First-principles data

ensemble Monte Carlo (on r2SCAN's valleys corrected by HSE06) predicts that AlAs2Ga3Li2Te4 (space group #115) has an electron drift velocity at 100 kV/cm of 0.96 10⁷ cm/s.
ensemble Monte Carlo (on r2SCAN's valleys corrected by HSE06, with an input set by hand) gives Li2GeSe3 (space group Imm2) (bands: hse06, direction: fastest, kelvin: 300, field: 100, length: 50, deformation: 0.5) (remark: with an input chosen by hand, with couplings borrowed from higher states) an electron drift velocity at 100 kV/cm of 1.63 10⁷ cm/s, an electron ⟨E⟩ at 100 kV/cm of 0.214 eV, an electron ⟨v⟩ over the first 50 nm travelled at F = 100 kV/cm of 1.48 10⁷ cm/s and a μe along the field (Monte Carlo) of 230 cm² V⁻¹ s⁻¹.